First-principles data

Calculations on Ti2PbBaS6 in P4/mmm (1 + 1 superlattice) with WC (remark: doubtful: it includes the strain energy of another functional's geometry) yield a ΔHf of -1.27 eV per atom.
Calculations on C10H14N2NiO6 in P21 with r2SCAN+rVV10 yield an average Bader volume of N of 11.2 Å³, an average Bader volume of H of 4.8 Å³, an average Bader volume of Ni of 8.7 Å³, an average Bader volume of C of 8.6 Å³ and an average Bader volume of O of 16.3 Å³.
With r2SCAN+rVV10, we obtain for NpOCl4 in I4/m a modulus of the Np atomic spin moment with SO coupling of 1.04 μB.
With r2SCAN+U, we obtain for SrV2O5 in Pmmn (at 300 K) a median speed of heat-carrying phonons along the lowest-κ direction of 2.2 km/s and a median τ of heat-carrying phonons along the direction of lowest κ of 11 ps.
Calculations on C2H6Cd in P21/c with r2SCAN+rVV10 yield a Bader partial charge averaged over Cd sites of 0.78 e, a Bader partial charge averaged over C sites of -0.38 e and a Bader partial charge averaged over H sites of 0.00 e.
With DFT-r2SCAN, we obtain for Ti5FeCo4 in P4/mmm a ΔHf of -0.37 eV per atom.
With DFT-r2SCAN, we obtain for AlAgK2H6 in I4/mmm an ab-plane effective electron mass of 1.1 m_e and an electron m* (∥ c) of 1.3 m_e.
With DFT-r2SCAN, we obtain for the (11-1) surface of Mg5CaSe6 in C2/m (terminated by Se over 2 Mg) a surface energy per unit area of 0.63 J m⁻².
Calculations on P42/mnm MgF2(110) on P212121 BaSiO3(001), fit 2 with r2SCAN+rVV10 yield a W_sep of 0.654 J m⁻², a minimum interfacial distance of 1.97 Å and an interfacial dipole shift of 1.96 eV.
Calculations on rhombohedral Ni3Se2(10-11) on top of cubic SnF3(100) with r2SCAN+rVV10 yield a minimum interfacial distance of 2.03 Å and an interfacial dipole shift of -0.60 eV.
With r2SCAN+rVV10 with HSE06 band edges, we obtain for the orthorhombic KO(110)/rhombohedral BaTiO3(11-20) heterointerface a valence-band offset (KO minus BaTiO3) of 1.38 eV and a conduction-band offset (KO minus BaTiO3) of 1.96 eV.
With DFT-r2SCAN, we obtain for the (101) surface of SnCu3F8 in C222 (terminated by CuF2 over CuSnF4) an outward displacement of the outermost Cu atoms relative to the slab centre of -0.03 Å.
With r2SCAN+rVV10, we obtain for fcc Cu(100) on top of tetragonal Ba2SnO4(001) (remark: this method failed a lab check: work of separation) a W_sep of 0.760 J m⁻².
With DFT-HSE06, we obtain for YbCs2Cl4 in I4/mmm a calculated Eg (direct) of 2.83 eV.
Calculations on VNi2Ag in P4/mmm with vdW-DF2 yield a lowest zone-centre optic mode frequency (negative when imaginary) of 77.49 cm-1.
With r2SCAN+rVV10, we obtain for ordered SnSe0.125S0.875 in R3 a bulk modulus B of 20 GPa.
Calculations on Sb on the N site in hexagonal antiperovskite Ba3SbN in P63/mmc with r2SCAN+rVV10 with HSE06 band edges yield a ZPL energy for electron capture by the +1 charge state of 0.80 eV, a relaxation energy for electron capture in charge state +1 of 0.38 eV, a mean phonon energy Eph for capture of an electron by the +1 charge state of 34 meV, a lower-bound estimate of the Huang–Rhys parameter S for electron trapping in charge state +1 of 11.4 and a peak emission energy Eem for electron capture at charge +1 (if radiative) of 0.42 eV.
With DFT-r2SCAN, we obtain for InBa3Sb2O9 in P-3m1 a modulus of rigidity (G) of 84.8 GPa, a Young's modulus of elasticity of 213 GPa, a lateral contraction ratio ν of 0.25, a density ρ of 6.93 g/cc, an inverse volume compressibility of 144 GPa and an AU of 0.00.
Calculations on CsCuNiCl6 in C2 with r2SCAN+U+rVV10 yield an n-type DOS effective mass of 3.7 m_e, an effective density of states in the conduction band at room temperature of 1.8e+20 per cm³, a separation between the spin-up and spin-down conduction band minima of 0.11 eV, an effective mass (holes) of 11 m_e, an effective hole mass for density of states calculations of 8.2 m_e and a VB effective density of states at room temperature of 5.9e+20 per cm³.
Calculations on pentavanadium octasulfide in P-1 with DFT-r2SCAN yield a Pugh's ductility index (B/G) of 1.35, a longitudinal sound velocity vL of 5.84 km/s, a S-wave velocity VS of 3.57 km/s, an average sound speed v_avg of 3.94 km/s, a Debye temperature θD of 453 K and a minimum lattice thermal conductivity κ_min of 1.1 W/m-K.
With SevenNet-l3i5 (machine-learned potential), we obtain for ordered Ga0.4In0.6N in C2/m a ΔHf of 0.21 eV per atom.
Calculations on InAsSe3 in Cmc21 with r2SCAN+rVV10 yield an effective electron mass in the a direction of 0.15 m_e, a conduction-band effective mass along b of 0.32 m_e and an electron m* (∥ c) of 0.57 m_e.
Calculations on calcium pentafluoroaluminate in Immm with DFT-r2SCAN yield a modulus of rigidity (G) of 39.5 GPa, a Young's modulus of elasticity of 103 GPa, a lateral contraction ratio ν of 0.31, a density ρ of 2.88 g/cc, an inverse volume compressibility of 88.5 GPa and an AU of 4.6.
Calculations on the (010) surface of Ni2Ag2AsO6 in C2/m (terminated by AgNiO2 over AsO2) with DFT-r2SCAN yield an electron work function of 4.87 eV.